{"compound": "HgCaOCl2", "space_group": "C2/m", "method": "r2SCAN+rVV10", "change of the mean refractive index with pressure [10⁻³ per GPa]": 15.87, "largest stress-optic coefficient [per TPa]": 22.6, "largest acousto-optic figure of merit for longitudinal sound [10⁻¹⁵ s³/kg]": 16.91, "largest Brillouin figure n⁷p²/ρv [10⁻⁹ m² s/kg]": 286.8}
{"compound": "CaTeCl6", "space_group": "R-3", "method": "r2SCAN+rVV10", "change of the mean refractive index with pressure [10⁻³ per GPa]": 32.23, "largest stress-optic coefficient [per TPa]": 12.6, "largest acousto-optic figure of merit for longitudinal sound [10⁻¹⁵ s³/kg]": 29.18, "largest Brillouin figure n⁷p²/ρv [10⁻⁹ m² s/kg]": 722.5}
{"compound": "Si2O3F2", "space_group": "P2_13", "method": "r2SCAN+rVV10", "change of the mean refractive index with pressure [10⁻³ per GPa]": 24.56, "largest stress-optic coefficient [per TPa]": 3.4, "largest acousto-optic figure of merit for longitudinal sound [10⁻¹⁵ s³/kg]": 5.63, "largest Brillouin figure n⁷p²/ρv [10⁻⁹ m² s/kg]": 116.5}
{"compound": "VO2F", "space_group": "Cc", "method": "r²SCAN", "change of the mean refractive index with pressure [10⁻³ per GPa]": 60.52, "largest stress-optic coefficient [per TPa]": 80.2, "largest acousto-optic figure of merit for longitudinal sound [10⁻¹⁵ s³/kg]": 184.25}
{"compound": "BaS2", "space_group": "C2/c", "method": "r2SCAN+rVV10", "change of the mean refractive index with pressure [10⁻³ per GPa]": 28.11, "largest stress-optic coefficient [per TPa]": 40, "largest acousto-optic figure of merit for longitudinal sound [10⁻¹⁵ s³/kg]": 76.81, "largest Brillouin figure n⁷p²/ρv [10⁻⁹ m² s/kg]": 2119.7}
{"compound": "BaZrN2", "space_group": "P4/nmm", "method": "r²SCAN", "change of the mean refractive index with pressure [10⁻³ per GPa]": 5.13, "largest stress-optic coefficient [per TPa]": 20.56, "largest acousto-optic figure of merit for longitudinal sound [10⁻¹⁵ s³/kg]": 18.6}
{"compound": "KP7", "space_group": "P2_1/m", "method": "r2SCAN+rVV10", "change of the mean refractive index with pressure [10⁻³ per GPa]": 142.35, "largest stress-optic coefficient [per TPa]": 211.71, "largest acousto-optic figure of merit for longitudinal sound [10⁻¹⁵ s³/kg]": 637.5, "largest Brillouin figure n⁷p²/ρv [10⁻⁹ m² s/kg]": 7671.7}
{"compound": "α-Cs3Sb2Cl9", "space_group": "P-3m1", "method": "r2SCAN+rVV10", "change of the mean refractive index with pressure [10⁻³ per GPa]": 60.73, "largest stress-optic coefficient [per TPa]": 8.32, "largest acousto-optic figure of merit for longitudinal sound [10⁻¹⁵ s³/kg]": 59, "largest Brillouin figure n⁷p²/ρv [10⁻⁹ m² s/kg]": 750.5}
{"compound": "β-Tl2TeO3", "method": "r2SCAN+rVV10", "change of the mean refractive index with pressure [10⁻³ per GPa]": 71.39, "largest stress-optic coefficient [per TPa]": 69.92, "largest acousto-optic figure of merit for longitudinal sound [10⁻¹⁵ s³/kg]": 244, "largest Brillouin figure n⁷p²/ρv [10⁻⁹ m² s/kg]": 1334.9}
{"compound": "CsSiPTe", "space_group": "Cc", "method": "r2SCAN+rVV10", "change of the mean refractive index with pressure [10⁻³ per GPa]": 87.29, "largest acousto-optic figure of merit for longitudinal sound [10⁻¹⁵ s³/kg]": 351.11, "largest Brillouin figure n⁷p²/ρv [10⁻⁹ m² s/kg]": 2600.1}
{"compound": "chalcopyrite-type NaPN2", "method": "r2SCAN+rVV10", "change of the mean refractive index with pressure [10⁻³ per GPa]": -0.49, "largest stress-optic coefficient [per TPa]": 8.26, "largest acousto-optic figure of merit for longitudinal sound [10⁻¹⁵ s³/kg]": 1.00, "largest Brillouin figure n⁷p²/ρv [10⁻⁹ m² s/kg]": 28.1}
{"compound": "TlCsF2", "space_group": "C2/c", "method": "r2SCAN+rVV10", "change of the mean refractive index with pressure [10⁻³ per GPa]": 30.22, "largest stress-optic coefficient [per TPa]": 26.4, "largest acousto-optic figure of merit for longitudinal sound [10⁻¹⁵ s³/kg]": 38.6, "largest Brillouin figure n⁷p²/ρv [10⁻⁹ m² s/kg]": 270.2}
{"compound": "ZnTe", "space_group": "F-43m", "method": "r²SCAN", "change of the mean refractive index with pressure [10⁻³ per GPa]": -4.86, "largest stress-optic coefficient [per TPa]": 31.27, "largest acousto-optic figure of merit for longitudinal sound [10⁻¹⁵ s³/kg]": 13.3}
{"compound": "Ag2KPS4", "space_group": "I-42m", "method": "r2SCAN+rVV10", "change of the mean refractive index with pressure [10⁻³ per GPa]": 20.73, "largest stress-optic coefficient [per TPa]": 39.64, "largest acousto-optic figure of merit for longitudinal sound [10⁻¹⁵ s³/kg]": 37, "largest Brillouin figure n⁷p²/ρv [10⁻⁹ m² s/kg]": 997.7}
{"compound": "AuCs3Te2", "space_group": "C2/c", "method": "r2SCAN+rVV10", "change of the mean refractive index with pressure [10⁻³ per GPa]": 56.00, "largest acousto-optic figure of merit for longitudinal sound [10⁻¹⁵ s³/kg]": 91.5, "largest Brillouin figure n⁷p²/ρv [10⁻⁹ m² s/kg]": 787.9}
{"compound": "Zn(NH3)CN2", "space_group": "Fdd2", "method": "r2SCAN+rVV10", "change of the mean refractive index with pressure [10⁻³ per GPa]": 18.98, "largest stress-optic coefficient [per TPa]": 28.2, "largest acousto-optic figure of merit for longitudinal sound [10⁻¹⁵ s³/kg]": 18.25, "largest Brillouin figure n⁷p²/ρv [10⁻⁹ m² s/kg]": 401.6}